DFT results

Q: What does G0W0 from HSE06 give for K2LiTi5O12 (space group P1) (start: HSE06)?
A: The bandgap from single-shot GW on top of HSE06 is 2.99 eV, the minimum spin-conserving direct band gap (HSE06+G0W0) is 3.01 eV, the CBM spin splitting ΔE_CBM (G₀W₀/HSE06) is 2.39 eV and the valence band edge spin splitting (HSE06+G0W0) is 0.04 eV.